DFT results

Compound; Space group; System; Method; Remark; Result
BaSi6ON8; Imm2, orthorhombic; vacancy on the nitrogen sublattice (V_{N}), site 4c at 0.23 0 0.44; r²SCAN with HSE06 band edges; further charges may be stable; "transition level above valence band (-2/-3) 5.38 eV; transition level below conduction band (-2/-3) 0.25 eV"
RaH2; P63/mmc, hexagonal; -; r2SCAN; -; "computed least direct gap 3.41 eV; computed band gap with spin-orbit coupling 2.45 eV"
TiMo2Ga; Ama2, orthorhombic; -; r2SCAN; -; "plasma frequency 3.03 eV; rms Fermi velocity 2.37 ×10⁵ m/s; resistivity times mean free path 13.9 ×10⁻¹⁶ Ω m²; lowest plasma frequency 2.80 eV; highest plasma frequency 3.36 eV; resistivity times mean free path along best axis 11.2 ×10⁻¹⁶ Ω m²"
C13H16N2O3; P-1; -; r²SCAN+rVV10; -; "elastic constant (C45) -4.7 GPa; elastic constant (C46) -5.2 GPa; elastic constant (C56) 4.4 GPa"
Zn2SiO4 phase II; -; B substituting for Zn, 1 in 12; r2SCAN; -; "lattice constant a 6.920 Å; lattice constant c 6.432 Å; mean distance from the doped site to its 4 nearest neighbours 1.515 Å; change in volume per atom -2.825 %"
Na8SnP4; Fd-3m; -; r2SCAN; -; "field gradient Vzz (Sn) 0.00 ×10²¹ V/m²; field gradient Vzz (P) 8.11 ×10²¹ V/m²; field gradient's asymmetry (P) 0.00"
C6H11O5N; P1, triclinic; -; r²SCAN+rVV10; -; "highest phonon frequency 3462 cm-1; highest longitudinal phonon frequency at gamma 3462 cm-1"
Na2In2Te3Se; C2, monoclinic; -; r²SCAN+rVV10; -; "band centre from the valence band top (filled shells, Te 5p) -1.45 eV; electrons per atom (filled shells, Se 4p) 4.8; band centre from the valence band top (filled shells, Se 4p) -1.87 eV"